Calculated properties

Cu2HgGeS2Se2 [P1, triclinic] | MACE-MPA-0 (machine-learned potential) | volume of the unit cell 178.2 Å³ | number of atoms in the cell 8
CsTl2ScI6 [R3, rhombohedral] | r2SCAN+rVV10 | volume of the unit cell (hexagonal axes) 1391 Å³ | number of formula units Z 3
rock-salt HfN | r²SCAN | volume of the unit cell (8 atoms) 92.56 Å³
Sr3Mg2Zn7 [R-3m, rhombohedral] | r²SCAN | volume of the unit cell (hexagonal axes, Z = 3) 781.2 Å³ | volume per atom 21.70 Å³
CsNiCl3-type CsCdBr3 | LDA | volume of the unit cell (10 atoms) 317.8 Å³ | volume per atom 31.78 Å³
Zr2AuZn [I4/mmm, tetragonal] | LDA | volume of the unit cell (8 atoms) 141.8 Å³
Sn4Cd2SeTe5 [P3m1, trigonal] | PBEsol | volume of the unit cell 346.3 Å³ | number of formula units Z 1
Ba3Mg6Bi5Sb [P-3m1, trigonal] | r²SCAN | volume of the unit cell 1021 Å³ | number of atoms in the cell 30